Simulation summary

When amorphous Hf39La35Zr26 oxynitride with 43% N is calculated with r2SCAN+rVV10 (remark: a learned potential made the glass), the density is 7.323 g cm⁻³, the E-modulus is 112.618 GPa, the avg. CN of cations is 5.884, the mean bond length is 2.273 angstrom and the formation energy E_f is -2.796 eV per atom.
We ran r2SCAN meta-GGA on ZrTaMn₄ (space group R3m) and found that its density is 8.84 g cm⁻³.
When La₆CrO₁₂ (space group R3̄) is calculated with r2SCAN meta-GGA, the density is 6.02 g cm⁻³, the energy relative to competing phases is 136 meV atom⁻¹ and the atomization energy per atom is 6.46 eV per atom.
When BaS₂O (space group Aea2) is calculated with HSE06 hybrid DFT, the density is 3.333 g cm⁻³, the mean nearest-neighbor separation is 1.969 angstrom, the lattice constant a is 8.251 angstrom, the b lattice parameter is 8.004 angstrom, the unit cell dimension c is 6.562 angstrom and the mean nearest-neighbor distance d_NN(O) is 1.709 angstrom.